| Compound | Space group | System | Functional | HSE06 ΔE_ads(O) [eV] | HSE06 ΔE_ads(S) [eV] | Oxygen adsorption energy minus sulfur adsorption energy with the HSE06 hybrid functional [eV] |
|---|---|---|---|---|---|---|
| Cd2TeSe | #122 | (102) slab | the study of adsorption in HSE06 (starting from r2SCAN+rVV10's structures) | 2.46 | 0.81 | 1.652 |